DFT results

PBEsol+DMFT predicts that tetragonal VTaSi<sub>2</sub>P<sub>2</sub> [P4mm, No. 99] has a Sommerfeld parameter γ of 3.942 mJ/(mol K²).